compound  space group  functional  width of hyperbolic range [eV]  mean interband ε2 from 800 to 2500 nm
CaMgPd5P2  P4/mmm  r2SCAN meta-GGA  0.00  40
Zr2MnRu  P4/mmm  r2SCAN meta-GGA  0.00  49
Mg3Pd2Cu  P4/mmm  r2SCAN meta-GGA  0.00  22
Sr5ZnGa4  P4/mmm  r2SCAN meta-GGA  0.00  26
YZr4S8  R-3m  r2SCAN meta-GGA  0.58  3.3
Sr2YMg9  R-3m  r2SCAN meta-GGA  0.00  41
SrLa4Au5  P4/mmm  r2SCAN meta-GGA  0.00  27
BaAg2Zn4  I4/mmm  r2SCAN meta-GGA  0.00  37
Mn3Fe  P4/mmm  r2SCAN meta-GGA  0.00  30
HfPd7  I4/mmm  r2SCAN meta-GGA  0.00  36
SrMgPd2Ga  I-4m2  r2SCAN meta-GGA  0.00  36
CaMgAu2Al  I-4m2  r2SCAN meta-GGA  0.00  36
Dy9Sb5O5  P4/n  r2SCAN meta-GGA  0.38  2.8
SrNi2Si2  Fddd  r2SCAN meta-GGA  0.00  34
In2Ga  I4/mcm  r2SCAN meta-GGA  0.00  82
Nb3Mo2Rh  Cmmm  r2SCAN meta-GGA  0.00  66
YBi2WO8  Cmmm  r2SCAN meta-GGA  0.17  2.3
LaZn5  P6/mmm  r2SCAN meta-GGA  0.00  36
ordered BaAu2In0.5Al1.5  P-4m2  r2SCAN meta-GGA  0.00  41
In5Ga6Sn  C2/m  r2SCAN meta-GGA  0.00  60
BaPd3Si2  P6/mmm  r2SCAN meta-GGA  0.00  29
LaPd6Sn  P4/mmm  r2SCAN meta-GGA  0.00  24
PtZn8  I4/mmm  r2SCAN meta-GGA  0.00  57
YAu2Al3  P6/mmm  r2SCAN meta-GGA  0.00  35
IrPdAl2  P4/mmm  r2SCAN meta-GGA  0.00  18
Au3GaBi2  Imm2  r2SCAN meta-GGA  0.00  56
La12ZnAl3  P4/mmm  r2SCAN meta-GGA  0.00  44
CaPdGa3  Cmcm  r2SCAN meta-GGA  0.00  40
Bi4InTe7  P-3m1  r2SCAN+rVV10  0.00  19
Sc4RuIr2Sn  R-3m  r2SCAN meta-GGA  0.00  46
CaMgPdGa2  Imm2  r2SCAN meta-GGA  0.00  26
dititanium oxide  Cmcm  r2SCAN meta-GGA  0.00  33